Simulation summary

According to r2SCAN, Pd4Au3 (C2/m) has a Fermi-level DOS including spin-orbit effects of 0.77 per eV per atom.

According to r2SCAN, Mg3AgAu6 (P21/m) has a Fermi-level DOS including spin-orbit effects of 0.26 per eV per atom.

According to r2SCAN, Ca3PdAu8 (R3m) has a Fermi-level DOS including spin-orbit effects of 0.39 per eV per atom.

According to r2SCAN, Sc6Os7Al16 (Fm-3m) has a Fermi-level DOS including spin-orbit effects of 0.55 per eV per atom and a cohesive energy including spin-orbit coupling of 5.34 eV/atom.

According to r2SCAN, FeHf5Te3 (Pnma) has a Fermi-level DOS including spin-orbit effects of 0.52 per eV per atom.

According to r2SCAN, CaSn4 (Imma) has a Fermi-level DOS including spin-orbit effects of 0.43 per eV per atom.

According to r2SCAN, Ta3Mo7 (C2/m) has a Fermi-level DOS including spin-orbit effects of 0.47 per eV per atom.

According to r2SCAN, Mg5Au2 (C2/c) has a Fermi-level DOS including spin-orbit effects of 0.31 per eV per atom.

At the r2SCAN level, Ni3Pt (P63/mmc) shows a Fermi-level DOS including spin-orbit effects of 1.01 per eV per atom and a cohesive energy including spin-orbit coupling of 4.76 eV/atom.

According to r2SCAN, Ca6Pd2Au (Immm) has a Fermi-level DOS including spin-orbit effects of 0.59 per eV per atom.

According to r2SCAN+rVV10, CaIn2Bi (P4/mmm) has a Fermi-level DOS including spin-orbit effects of 0.40 per eV per atom.

At the r2SCAN level, Ba2Au2Sn (Immm) shows a Fermi-level DOS including spin-orbit effects of 0.28 per eV per atom.

At the r2SCAN level, Ba2Au3Al (Pmm2) shows a Fermi-level DOS including spin-orbit effects of 0.58 per eV per atom.

At the r2SCAN level, SrCdTl2 (Fm-3m) shows a Fermi-level DOS including spin-orbit effects of 0.27 per eV per atom.

According to r2SCAN, Eu2Tl3In (P3m1) has a Fermi-level DOS including spin-orbit effects of 0.25 per eV per atom.

At the r2SCAN level, Pd3CuTe (P21/m) shows a Fermi-level DOS including spin-orbit effects of 0.44 per eV per atom.

According to r2SCAN, Zr8Bi2S (C2/m) has a Fermi-level DOS including spin-orbit effects of 0.64 per eV per atom.

According to r2SCAN, YScTeS (R3m) has a Fermi-level DOS including spin-orbit effects of 0.12 per eV per atom.

According to r2SCAN, Sc3Au2Al7 (R-3m) has a Fermi-level DOS including spin-orbit effects of 0.39 per eV per atom.

At the r2SCAN+rVV10 level, Cs2DyPu2S6 (C2/m) shows a Fermi-level DOS including spin-orbit effects of 0.64 per eV per atom.

At the r2SCAN level, WPd14Cu (P4/mmm) shows a Fermi-level DOS including spin-orbit effects of 0.84 per eV per atom.

At the r2SCAN level, Sr2Rh3Sb (P63/mmc) shows a Fermi-level DOS including spin-orbit effects of 0.59 per eV per atom.

According to r2SCAN+rVV10, Fr2TlAuCl6 (Fm-3m) has a Fermi-level DOS including spin-orbit effects of 0.28 per eV per atom.

According to r2SCAN, SrZn3Sn3 (R-3m) has a Fermi-level DOS including spin-orbit effects of 0.35 per eV per atom.

According to r2SCAN, ordered Hf0.125Zr0.875 (Immm) has a Fermi-level DOS including spin-orbit effects of 1.01 per eV per atom and a cohesive energy including spin-orbit coupling of 5.62 eV/atom.

At the r2SCAN level, LaMnPt2 (R-3m) shows a Fermi-level DOS including spin-orbit effects of 0.39 per eV per atom and a cohesive energy including spin-orbit coupling of 5.29 eV/atom.

At the r2SCAN level, Tb2Re3Si5 (P4/mnc) shows a Fermi-level DOS including spin-orbit effects of 0.36 per eV per atom.

At the r2SCAN level, Ca2Pt6BP (Pmmn) shows a Fermi-level DOS including spin-orbit effects of 0.34 per eV per atom and a cohesive energy including spin-orbit coupling of 5.26 eV/atom.

At the r2SCAN level, Ca2AuSn2 (C2/m) shows a Fermi-level DOS including spin-orbit effects of 0.29 per eV per atom.

At the r2SCAN level, Ti2AuAl3 (R-3m) shows a Fermi-level DOS including spin-orbit effects of 0.65 per eV per atom.

At the r2SCAN level, D022 TaPd3 (I4/mmm) shows a Fermi-level DOS including spin-orbit effects of 0.33 per eV per atom.

According to r2SCAN, Y3Mg3AuZn2 (P-62m) has a Fermi-level DOS including spin-orbit effects of 0.82 per eV per atom.